DFT (LDA) gives a neutral Se interstitial in CuAsSe2 in Pnma (32-atom cell, from the pure elements) (remark: doubtful: it includes the strain energy of another functional's geometry) a formation energy of 0.53 eV.
revTPSS predicts that Mg_Ni[0] in MgScNi₄ intermetallic in F4̄3m (24-atom cell, from the pure elements) (remark: doubtful: it includes the strain energy of another functional's geometry) has a formation energy of 1.15 eV.
DFT-r2SCAN gives v_Ga[0] in Zr₃Mn₂Ga₆ intermetallic in Pmmn (site 4f at 0.01 0.25 0.55, Ga-rich) a formation energy of 1.58 eV.
DFT-r2SCAN predicts that a neutral Mg vacancy in rock-salt MgS in Fm-3m (Mg-rich) has a formation energy of 6.00 eV.